NaPb2AlF8 (P-1, no. 2)
functional: r2SCAN meta-GGA
electron density-of-states effective mass: 1.1 mₑ
effective DOS Nc (T = 300 K): 2.8e+19 cm^-3
energy of the next conduction band above the lowest one: 0.59 eV
effective mass of holes: 3.5 mₑ
density of states effective mass of holes: 6.6 mₑ
Nv at 300 K: 4.3e+20 cm^-3

Mn2TaS6 (C2/m, no. 12)
functional: r²SCAN+rVV10
root mean square displacement (RMSD) of S along the crystallographic a axis at 298 K: 0.108 Å
rms displacement u_rms of S along [010] at T = 298 K: 0.098 Å
S c-axis RMS displacement at 298 K: 0.125 Å